1. Tl3I2Cl [C2/c]: r²SCAN+rVV10 volume 38 Å³ per atom
2. Li2GeMoN4 [I-4], +1% (001) biaxial strain: HSE06 strain normal to the (001) plane -0.932 %
3. PtGa2I4Br4 [C2/m]: r²SCAN+rVV10 formation energy -0.6 eV per atom
4. HfTi2Ta2C4As [P63/mmc]: PBEsol formation energy -0.9 eV per atom
5. V7Mn8Si [Pm-3m]: r2SCAN net magnetic moment 0.3 μB per atom
6. C13H11CdCl2NO5 [P2_1]: r²SCAN+rVV10 shifted to the HSE06 gap refractive index at long wavelengths 1.79, electronic permittivity 3.22, refractive index at 589 nm 1.84, birefringence at long wavelengths 0.197, birefringence at 589 nm 0.236, Abbe number 21
7. FePt5P [P4/mmm]: r2SCAN theoretical band gap 0.0 eV
8. LaAuO2 [R-3m]: LDA volume 19 Å³ per atom
9. CaFeSi3 [I4mm]: r2SCAN resistivity times mean free path along worst axis 34.7 ×10⁻¹⁶ Ω m²
10. MgAl2SiO6 [R-3]: r2SCAN net magnetic moment 0.0 μB per atom
11. ScSi [Pnma]: PBEsol volume 18 Å³ per atom
12. PbRu2ZrO6 [R3], Ag-for-Pb substitution (Ag_Pb), 1 of 4 replaced: PBEsol substitution energy 1.3 eV
13. Ca2Al3Si3O13 [P2_1/m]: r²SCAN shifted to the HSE06 gap refractive index at long wavelengths 1.76, electronic permittivity 3.11, refractive index at 589 nm 1.87, birefringence at long wavelengths 0.076, birefringence at 589 nm 0.153, onset of direct absorption at 1 per μm 1.96 eV
14. U4FeGa12 [Im-3m]: r2SCAN shear modulus 68.4 GPa, Young's modulus 165 GPa, Poisson ratio 0.21, density 9.71 g/cm³, hydrostatic bulk modulus 94.6 GPa, universal anisotropy index 0.02
15. Ti5Mn4Ga [P4/mmm]: r2SCAN (remark: metallic, and in good metals electrons carry most of the heat) bulk over shear modulus 1.69, longitudinal sound speed 5.47 km/s, transverse sound speed 3.14 km/s, mean sound speed 3.49 km/s, Debye temperature 431 K, minimum lattice thermal conductivity 1.1 W/(m K)
16. NbGaSi [Fdd2], spin-orbit: if heavy: r2SCAN phonon-limited resistivity at 300 K along the best direction in r2SCAN, with any correction for spin-orbit coupling 20.38 μΩ cm, ratio of the highest to the lowest resistivity by direction in r2SCAN, with any correction for spin-orbit coupling 1.02, phonon-limited resistivity at 77 K by Ziman's formula in r2SCAN, with any correction for spin-orbit coupling 2.46 μΩ cm, rise of the phonon-limited resistivity with temperature at 300 K in r2SCAN, with any correction for spin-orbit coupling 0.381 % per K, Drude lifetime of the electrons at 300 K in r2SCAN, with any correction for spin-orbit coupling 12.4 fs, plasma energy in r2SCAN, with any correction for spin-orbit coupling 4.38 eV
17. FrVBr3 [P6_3/mmc]: r²SCAN+U+rVV10 volume 32 Å³ per atom
18. Ir3Pt [P4/mmm], (110) facet, 9.6 Å thick film: r2SCAN mean distance to the nearest neighbour 2.652 Å, distance between the film's outermost nuclei 7.694 Å, shortest distance between two atoms 2.605 Å
19. RuCuSb6 [C2/m]: r²SCAN+rVV10 states at Fermi level with spin-orbit coupling 0.37 per eV per atom
20. TiSnO4 [I4_1md], Ti 2p3/2 XPS peak: HSE06 binding energy from the valence band top 455.93 eV
21. Cu5Si2 [Cmcm], (151) facet: r2SCAN work function 4.7 eV
22. MnCr2O8 [P-3]: GW (G₀W₀@r²SCAN) theoretical band gap 2.8 eV
23. Sr4RhNbO8 [Cmmm], negative charge carriers (e⁻): r²SCAN + SOC Seebeck coefficient at 300 K (doping 1e+18 per cm³) -500 μV/K, Seebeck coefficient at 300 K (doping 1e+19 per cm³) -302 μV/K, Seebeck coefficient at 300 K (doping 1e+20 per cm³) -110 μV/K, Seebeck coefficient at 300 K (doping 1e+21 per cm³) -13 μV/K
24. SrZnAl [P-6m2]: r2SCAN colour CIELAB (L*) 77, colour CIELAB (a*) 6, colour CIELAB (b*) 27, colour CIELAB (C*) 28